Calculated properties

tetragonal Bi2Pd was studied in PET-OMat-S (machine-learned potential), where its cell volume V (6 atoms) equals 154.2 Å³ and its volume per atom equals 25.69 Å³.

Within PBEsol, marcasite-type RuSb2 is found to have a cell volume V of 126.0 Å³, a number of formula units Z of 2 and a volume per atom of 21.00 Å³.

Within r²SCAN, Sn4Si in P-1 is found to have a cell volume V of 2574 Å³, a number of atoms in the cell of 80 and a volume per atom of 32.18 Å³.

Within PBEsol, Ta8V in I4/mmm, no. 139 is found to have a cell volume V (Z = 2) of 309.7 Å³.

Within LDA, KAg3ZrSe4 in P-43m, no. 215 is found to have a cell volume V of 251.0 Å³ and a number of atoms in the cell of 9.

BaY4Au5 in P4/mmm was studied in r²SCAN, where its cell volume V (Z = 1) equals 244.6 Å³.

Within r2SCAN+rVV10, double perovskite Cs2NaTbCl6 is found to have a cell volume V (Z = 4) of 1210 Å³.

Within PBEsol, Hf4C in Pm-3m, no. 221 is found to have a cell volume V of 92.00 Å³ and a number of atoms in the cell of 5.